DFT results

Ag$_{2}$MgP$_{2}$S$_{6}$ (space group C2/c), 300 K / r²SCAN+rVV10 / heat-carrier mean free path (median) 26 nm / median velocity of the phonons responsible for heat conduction 2.3 km s⁻¹ / median τ of heat-carrying phonons 11 ps